DFT results

K₂O₄Tc (space group No. 12) | r2SCAN | mh* (∥ a): 14 mₑ | b-axis hole mass mh,b: 48 mₑ
Cd₂Cs₂PbSe₄ (space group No. 12) | r2SCAN+rVV10 | b-axis hole mass mh,b: 0.71 mₑ | hole effective mass along the c axis: 1.3 mₑ | hole effective mass perpendicular to the bc plane: 5.2 mₑ
KTl2AuO2 (space group Pnnm) | r2SCAN+rVV10 | hole effective mass along the c axis: 1.1 mₑ | b-axis hole mass mh,b: 1.4 mₑ | mh* (∥ a): 2.8 mₑ
CeF₆LiNa (space group No. 163) | r2SCAN | valence-band hole effective mass within the ab plane: 10 mₑ | hole effective mass along the c axis: 12 mₑ
Rb2Mg(SeO3)2 (space group R-3m) | r2SCAN | valence-band hole effective mass within the ab plane: 6.9 mₑ | hole effective mass along the c axis: 4.4 mₑ
CsCu2Br3 (space group Cmcm) | r2SCAN+rVV10 | mh* (∥ a): 2.2 mₑ | b-axis hole mass mh,b: 3.0 mₑ | hole effective mass along the c axis: 3.3 mₑ
Mn2Ti3S8 (space group C2/m) | r2SCAN | hole effective mass mh* at 29° to the [101] axis: 1.8 mₑ | b-axis hole mass mh,b: 2.1 mₑ | hole effective mass mh* at 6° to the [101̄] axis: 3.5 mₑ
Ba₂CaSrTe₄ (space group No. 10) | r2SCAN+rVV10 | hole effective mass at 2° from the c* axis: 0.60 mₑ | effective hole mass at right angles to that direction: 0.69 mₑ
BrF₃K₂Pd (space group No. 38) | r2SCAN | mh* (∥ a): 0.62 mₑ | hole effective mass along the c axis: 16 mₑ
TlYSeS (space group P-6m2) | r2SCAN+rVV10 | valence-band hole effective mass within the ab plane: 0.55 mₑ | hole effective mass along the c axis: 0.20 mₑ
potassium permanganate (space group No. 62) | r2SCAN | b-axis hole mass mh,b: 2.7 mₑ | hole effective mass along the c axis: 7.6 mₑ | mh* (∥ a): 29 mₑ
Br₆CaKPr (space group No. 163) | r2SCAN+rVV10 | valence-band hole effective mass within the ab plane: 12 mₑ | hole effective mass along the c axis: 1.1 mₑ
BiF₆NO₂ (space group No. 65) | r2SCAN+rVV10 | hole effective mass along the c axis: 3.3 mₑ | mh* (∥ a): 7.0 mₑ | b-axis hole mass mh,b: 20 mₑ
C₁₃H₁₁BrN₂O₃S (space group No. 4) | r2SCAN+rVV10 | b-axis hole mass mh,b: 1.1 mₑ
AuScSrTe₃ (space group No. 62) | r2SCAN+rVV10 | b-axis hole mass mh,b: 0.18 mₑ | hole effective mass along the c axis: 0.81 mₑ | mh* (∥ a): 1.4 mₑ
IO₆RbSr₂ (space group No. 148) | r2SCAN | valence-band hole effective mass within the ab plane: 4.0 mₑ | hole effective mass along the c axis: 5.3 mₑ
O'3-NaNiO2 (space group C2/m) | r2SCAN+U | hole effective mass at 2° from the a axis: 1.2 mₑ | b-axis hole mass mh,b: 2.5 mₑ | hole effective mass at 2° from the c* axis: 13 mₑ
CrITe (space group No. 156) | r2SCAN+rVV10 | valence-band hole effective mass within the ab plane: 2.1 mₑ | hole effective mass along the c axis: 0.36 mₑ
C₇H₁₂INO (space group No. 2) | r2SCAN+rVV10 | hole effective mass mh* at 9° to the [110] axis: 2.8 mₑ | hole effective mass mh* at 20° to the [11̄0] axis: 6.0 mₑ | hole effective mass at 5° from the c* axis: 25 mₑ
Ba₂CdO₆W (space group No. 12) | r2SCAN | b-axis hole mass mh,b: 0.88 mₑ | hole mass 9° off the bc-plane normal: 0.95 mₑ | hole effective mass at 9 degrees from the crystallographic c direction: 0.99 mₑ
Ca₂Ga₂H₂O₈Si (space group No. 121) | r2SCAN | valence-band hole effective mass within the ab plane: 9.2 mₑ | hole effective mass along the c axis: 49 mₑ
Li₂Ni₃O₈Rh (space group No. 12) | r2SCAN+U | hole effective mass along the c axis: 1.0 mₑ | b-axis hole mass mh,b: 2.3 mₑ | hole effective mass perpendicular to the bc plane: 15 mₑ
Cs2CrTe3O12 (space group R-3m) | r2SCAN | valence-band hole effective mass within the ab plane: 5.3 mₑ | hole effective mass along the c axis: 3.9 mₑ
YSc2N3 (space group Immm) | r2SCAN | b-axis hole mass mh,b: 0.32 mₑ | mh* (∥ a): 0.59 mₑ | hole effective mass along the c axis: 0.62 mₑ